Computed values

[r2SCAN] zinc-blende indium(III) antimonide in F-43m: cell volume = 281.7 Å³, number of atoms in the cell = 8, volume per atom = 35.22 Å³
[PBEsol] ordered Sc0.875In0.125N in Cmmm: cell volume V = 362.2 Å³, number of atoms in the cell = 32